Simulation summary

Q: What does DFT-LDA give for MnRu (Pm-3m)?
A: The spin polarisation near the Fermi level is 62.29 % and the largest spin moment on one atom is 2.711 μB.

Q: What does DFT (PBEsol) give for the (100) surface of CeNi2As2 (I4/mmm) (8.0 Å film)?
A: The spin polarisation near the Fermi level is 49.93 % and the largest spin moment on one atom is 0.577 μB.

Q: What does DFT-LDA give for PdNi3 intermetallic (P4/mmm) (remark: doubtful: the average over energy may be far from the value at the Fermi level itself, and can even change the other way)?
A: The spin polarisation near the Fermi level is -61.94 %.

Task: estimate the PW91 result for the (11-20) facet of CoCu intermetallic (P-6m2) (3.7 Å thick film) (remark: doubtful).
Answer: spin polarisation near the Fermi level -63.14 %

Task: estimate the vdW-DF-C09 result for Ni substituting for Co in MnCo2Ge (Fm-3m) (25% Ni) (remark: doubtful: the average over energy may be far from the value at the Fermi level itself, and can even change the other way).
Answer: spin polarisation near the Fermi level 1.72 %

Q: What does DFT (PBE) give for Li4MnCo3O8 (lithium manganese cobalt oxide) (R-3m) (-3% (0001) biaxial strain) (remark: doubtful: the average over energy may be far from the value at the Fermi level itself, and can even change the other way)?
A: The spin polarisation near the Fermi level is -74.34 %.